Crystal & Symmetry & Method & Volume-specific absorption cross-section σ_abs/V of a small sphere in H₂O (400–700 nm) [μm²/μm³] & Volume-specific absorption cross-section σ_abs/V of a small sphere in H₂O (700–1350 nm) [μm²/μm³] \\
\hline
Sr₂SiN₂ & No. 64 & r²SCAN & 5.7 & 11 \\
ZnAu₃Ca₂Si₄ & No. 115 & r²SCAN & 15 & 8.8 \\
HfTiRh & P4/mmm & r²SCAN & 12 & 4.6 \\
InSc₅Ge₂ & No. 140 & r²SCAN & 19 & 6.2 \\
Y2GaSi2 & P4/mbm & r²SCAN & 12 & 5.2 \\
InZnNi₂ & No. 225 & r²SCAN & 24 & 7.6 \\
RhLaPN & No. 129 & r²SCAN & 11 & 9.7 \\
AgRu₄Hf₅ & No. 123 & r²SCAN & 13 & 5.3 \\
RhNi₂Sc₃ & No. 123 & r²SCAN & 21 & 7.3 \\
NiY₂As & No. 38 & r²SCAN & 18 & 6.1 \\
Ga₂Ni₆Sm₃ & No. 229 & r²SCAN & 18 & 3.6 \\
Cu₅Ge₂ & No. 160 & r²SCAN & 20 & 2.7 \\